First-principles data

orthorhombic zinc antimonide ZnSb<sub>2</sub> [Pna2<sub>1</sub>] was studied in PBEsol, where its volume of the unit cell equals 366.1 Å³, its number of atoms in the cell equals 12 and its volume per atom equals 30.51 Å³.

Within r2SCAN+SOC, hexagonal ordered Al<sub>2</sub>In<sub>0.5</sub>Ga<sub>0.5</sub>N [P-6m2] is found to have a cell volume V (8 atoms) of 107.7 Å³.

Within PBEsol, Hg2SnSiP4 [I-4] is found to have a cell volume of 366.8 Å³ and a number of atoms in the cell of 16.

Within r2SCAN+U, FeVO4 [I-4] is found to have a conventional cell volume (12 atoms) of 261.0 Å³ and a volume per atom of 21.75 Å³.

tetragonal Tl<sub>2</sub>SCl<sub>4</sub>Br<sub>2</sub> [I4/mmm] was studied in r2SCAN, where its unit cell volume (18 atoms) equals 494.1 Å³ and its volume per atom equals 27.45 Å³.

tetragonal lanthanum palladium arsenide LaPdAs [I4<sub>1</sub>md] was studied in r2SCAN, where its unit cell volume equals 273.2 Å³ and its number of atoms in the cell equals 12.

filled skutterudite Ru$_{4}$PrAs$_{12}$ was studied in r2SCAN, where its unit cell volume (34 atoms) equals 622.9 Å³ and its volume per atom equals 18.32 Å³.

Within LDA, wurtzite cadmium oxide is found to have a cell volume (Z = 2) of 61.88 Å³ and a volume per atom of 15.47 Å³.

Cs4H4TeSSe2 [Cm] was studied in HSE12s, where its cell volume equals 859.0 Å³ and its number of formula units Z equals 2.

Within PBEsol, tetragonal barium lutetium silver oxide Ba<sub>2</sub>LuAg<sub>3</sub>O<sub>6</sub> [P4/mmm] is found to have a conventional cell volume (Z = 1) of 198.3 Å³ and a volume per atom of 16.52 Å³.

orthorhombic Sn-Bi compound SnBi [Cmce] was studied in RPBE, where its unit cell volume (16 atoms) equals 511.0 Å³ and its volume per atom equals 31.94 Å³.

Within PBEsol, rhombohedral CoAgSi<sub>2</sub>As<sub>2</sub> [R3m] is found to have a volume of the conventional unit cell (hexagonal axes, Z = 3) of 297.0 Å³.